Simulation summary

Within Boltzmann equation in r²SCAN, AlF6Ga (space group R-3, #148) (temperature: 300, grain: 20) is found to have a r2SCAN BTE lattice thermal conductivity at 300 K, averaged over x, y and z of 12.39 W/m-K, a r2SCAN BTE phonon thermal conductivity κ_ph in the direction of poorest heat conduction at 300 K of 10.96 W/m-K, a κ_L anisotropy (max/min) at 300 K from the r²SCAN phonon BTE of 1.39, an average phonon linewidth-to-frequency ratio at 300 K from the Boltzmann transport equation with r2SCAN of 1.46 %, a wave-like tunneling fraction of the lattice thermal conductivity at 300 K from the Boltzmann transport equation with r2SCAN of 2.96 % and an average lattice thermal conductivity at 300 K for a grain size of 20 nm (r2SCAN) of 6 W/m-K. Within Boltzmann equation in r²SCAN+rVV10, KGa3SnP4 (space group P3m1) (temperature: 300) is found to have a r2SCAN BTE lattice thermal conductivity at 300 K, averaged over x, y and z of 10.51 W/m-K, a κ_lat along the lowest-conductivity axis (T = 300 K, r2SCAN+rVV10) of 3.27 W/m-K, a lattice thermal conductivity anisotropy κ_max/κ_min at 300 K (dispersion-corrected r2SCAN) of 4.3, a mean fractional phonon linewidth ⟨Γ/ω⟩ at T = 300 K from vdW-corrected r²SCAN of 0.7 % and a wave-like tunneling fraction of the lattice thermal conductivity at 300 K from the Boltzmann transport equation with r2SCAN of 0.67 %. Cu2GeS3TeZn (space group Cm, #8) was studied in Boltzmann equation in r²SCAN, where its r2SCAN BTE lattice thermal conductivity at 300 K, averaged over x, y and z equals 6.49 W/m-K, its r2SCAN BTE phonon thermal conductivity κ_ph in the direction of poorest heat conduction at 300 K equals 5.82 W/m-K, its κ_L anisotropy (max/min) at 300 K from the r²SCAN phonon BTE equals 1.25, its average phonon linewidth-to-frequency ratio at 300 K from the Boltzmann transport equation with r2SCAN equals 2.70 % and its wave-like tunneling fraction of the lattice thermal conductivity at 300 K from the Boltzmann transport equation with r2SCAN equals 1.76 %. AlTaN2 (space group P63/mmc) (temperature: 300) was studied in Boltzmann equation in r²SCAN, where its r2SCAN BTE lattice thermal conductivity at 300 K, averaged over x, y and z equals 48.78 W/m-K, its r2SCAN BTE phonon thermal conductivity κ_ph in the direction of poorest heat conduction at 300 K equals 35.07 W/m-K, its κ_L anisotropy (max/min) at 300 K from the r²SCAN phonon BTE equals 1.59, its average phonon linewidth-to-frequency ratio at 300 K from the Boltzmann transport equation with r2SCAN equals 0.57 % and its wave-like tunneling fraction of the lattice thermal conductivity at 300 K from the Boltzmann transport equation with r2SCAN equals 0.23 %.